Simulation summary

Compound  Symmetry  Method  Result
SrCaO2  #166  revTPSS  calculated energy gap 3.39 eV
TaS2 contact to ML Bi2Te3  -  r2SCAN+rVV10  unrelaxed interfacial cleavage energy 0.277 J m⁻²; sheet-to-surface distance 3.34 Å; WF of the contact 6.13 eV; vacuum level (VL) shift due to the added sheet -0.636 eV
Pb3Te2Cl2  #12  r2SCAN+rVV10  average atomic basin volume of lead from Bader analysis 26.8 Å³; average atomic basin volume of tellurium from Bader analysis 46.1 Å³; average atomic basin volume of chlorine from Bader analysis 33.2 Å³
La2Pd2Cu  #12  HSE  mean atomic volume 23.5 Å³/atom